compound & space group & theory & result \\
\hline
Cs2IN3 & No. 127 & r2SCAN+rVV10 & in-plane electron effective mass m*ab 0.52 m_e; me*[001] 1.2 m_e \\
B2C6Ca & No. 42 & r²SCAN & a-axis electron effective mass 0.23 m_e; me*[001] 0.26 m_e; electron effective mass along the b axis 1.1 m_e \\
Ca2CeH8 & Immm & r²SCAN & a-axis electron effective mass 11 m_e; electron effective mass along the b axis 36 m_e \\
FeO5SbSr & No. 15 & r2SCAN+U & electron effective mass in a direction tilted 2 degrees from the c axis 1.3 m_e; effective mass of electrons at an angle of 2° to the normal of the (100) plane 2.3 m_e; electron effective mass along the b axis 26 m_e \\
HgLaRbTe3 & No. 63 & r2SCAN+rVV10 & a-axis electron effective mass 0.19 m_e; me*[001] 0.28 m_e; electron effective mass along the b axis 0.39 m_e \\
CN4Th2 & No. 139 & r²SCAN & in-plane electron effective mass m*ab 0.48 m_e; me*[001] 2.4 m_e \\
CuSe2Y & No. 10 & r²SCAN & me* (10° from [10−1]) 0.29 m_e; me* (5° from [101]) 0.45 m_e; electron effective mass along the b axis 0.65 m_e \\
HfMnO3 & No. 148 & r2SCAN+U & in-plane electron effective mass m*ab 0.48 m_e; me*[001] 0.54 m_e \\
CsF6KTe & No. 143 & r²SCAN & in-plane electron effective mass m*ab 1.8 m_e; me*[001] 1.1 m_e \\
CaFeZrNbO7 & C2/c & r2SCAN+U & effective mass mn* for electrons 4° away from the a axis 10 m_e; electron effective mass along the b axis 16 m_e \\
Cr3F12Fr2Li & No. 166 & r2SCAN+U & in-plane electron effective mass m*ab 2.5 m_e \\
CaF2N2 & No. 12 & r2SCAN+rVV10 & electron effective mass along the b axis 1.5 m_e; effective mass mn* for electrons 7° away from the a axis 11 m_e; electron effective mass at 7° from the normal to the ab plane 32 m_e \\
Ba4CaTe5 & R-3m & r2SCAN+rVV10 & in-plane electron effective mass m*ab 0.38 m_e; me*[001] 0.39 m_e \\
Cs2GaNaP2 & No. 72 & r2SCAN+rVV10 & me*[001] 0.48 m_e; a-axis electron effective mass 0.48 m_e; electron effective mass along the b axis 1.8 m_e \\
Sr4N2Cl5 & Immm & r2SCAN+rVV10 & me*[001] 4.2 m_e; a-axis electron effective mass 4.9 m_e; electron effective mass along the b axis 15 m_e \\
F8Mg2SnZn & No. 65 & r²SCAN & me*[001] 0.57 m_e; electron effective mass along the b axis 0.89 m_e; a-axis electron effective mass 0.91 m_e \\
Cs3Sc2CrTe6 & C2/m & r2SCAN+rVV10 & me* (10° from [10−1]) 1.1 m_e; electron effective mass along the b axis 1.9 m_e; me* (2° from [101]) 4.1 m_e \\
Br2Cl2K2Mg & No. 139 & r2SCAN+rVV10 & in-plane electron effective mass m*ab 0.37 m_e; me*[001] 0.40 m_e \\
Bi2K2S6U & No. 12 & r2SCAN+rVV10 & a-axis electron effective mass 14 m_e; electron effective mass along the b axis 17 m_e \\
Mg3MoO6 & No. 148 & r²SCAN & in-plane electron effective mass m*ab 3.7 m_e; me*[001] 3.0 m_e \\
C12H12F6N2O4Si & No. 14 & r2SCAN+rVV10 & effective mass of electrons at an angle of 11° to the normal of the (100) plane 3.1 m_e; electron effective mass along the b axis 4.9 m_e; electron effective mass in a direction tilted 11 degrees from the c axis 7.2 m_e \\
Ba2MnNpS5 & No. 36 & r2SCAN+rVV10 & a-axis electron effective mass 4.9 m_e; me*[001] 22 m_e; electron effective mass along the b axis 35 m_e \\
F6MnZn2 & No. 146 & r2SCAN+U & in-plane electron effective mass m*ab 0.49 m_e; me*[001] 0.51 m_e \\
caesium difluorophosphate & No. 62 & r²SCAN & a-axis electron effective mass 0.50 m_e; me*[001] 0.53 m_e; electron effective mass along the b axis 0.56 m_e \\